ordered GaAs0.75P0.25 [No. 215]; r²SCAN; electron band mass: 0.08 mₑ [expt.: GaAs0.75P0.25 (alloy, F-43m): electron mass 0.15 m_e (5.7e+18 carriers per cm³, 300 K, n-type, reflectivity and Faraday rotation)]
RbSnClF2 [No. 8]; r2SCAN+rVV10; Rb-site V_zz: 3.74 ×10²¹ V/m²; η_Q(Rb): 0.26; modulus of the rubidium nuclear quadrupole coupling e²Qq/h: 12.1 MHz; Rb NQR frequency ν_NQR (highest line): 6.10 MHz; Sn-site V_zz: -21.8 ×10²¹ V/m²; η_Q(Sn): 0.30
LaIr2Al2 [No. 139]; vdW-DF3-opt2; average volume per atom: 18.9 Å³ per atom
WPt6Zn [No. 123], neutral He interstitial defect, 32-atom supercell, referenced to the pure elements; HSE06 (remark: doubtful: it includes the strain energy of another functional's geometry); formation enthalpy: 4.41 eV
BiMgO3 [No. 62], holes; r2SCAN + spin-orbit coupling (remark: The undoped crystal's own electrons and holes change the coefficient by 10 μV/K or more up to 10²¹ per cm³ at 300 K, up to 10²¹ at 600 K and up to 10²¹ at 900 K, and the second set's often at heavier doping and lower temperature too. Those values hang on the overlap, and on giving electrons and holes the same relaxation time. r2SCAN can close a real gap. HSE06 gives these bands no gap); largest ratio of power factor to scattering time at room temperature: 6.1 ×10¹⁰ W/(m K² s); largest ratio of power factor to scattering time at 600 K: 1.9 ×10¹⁰ W/(m K² s); largest ratio of power factor to scattering time at 900 K: 0.45 ×10¹⁰ W/(m K² s)
Ca4GeN4 [No. 14], Ge antisite on the N site, 4e Wyckoff site, (x, y, z) = (0.4, 0.52, 0.61); HSE06 (remark: further charges may be stable); (−/0) thermodynamic transition level above the valence band edge: 1.78 eV; (−/0) thermodynamic transition level below the conduction band edge: 0.68 eV
SrPd(PO4)2 [No. 147]; r²SCAN; elastic constant C15: -6.2 GPa
Be3ZnCd2Se3Te3 [No. 157]; sX-LDA; calculated E_gap: 2.09 eV
PdF2-type zinc(II) fluoride; r2SCAN shifted to the HSE06 gap; E_onset (direct absorption, α = 10/μm): 7.77 eV; α_dir(589 nm): 0.00 per μm; ideal solar conversion efficiency of a 0.5 micron thick PV cell without phonon-assisted absorption: 0.0 %
Li2Mg2(SO4)3 [No. 60], C substituting for O, Wyckoff position 8d at (0.18, 0.17, 0.74), chemical potential limit that minimizes the defect formation energy; r2SCAN with HSE06 band edges (remark: further charges may be stable); formation energy with the Fermi level at midgap: 5.18 eV
PtSnTe3S [No. 156], under uniaxial strain of +0.5% in the [11-20] direction; SCAN+rVV10; density of states within about 0.2 eV of the Fermi energy: 0.428 states/eV per atom; E(ε) − E(0): 0.123 meV atom⁻¹; tension-positive uniaxial stress: 0.313 GPa
Tl3Ce3InS8 [R-3m]; HSE06; calculated E_gap: 1.04 eV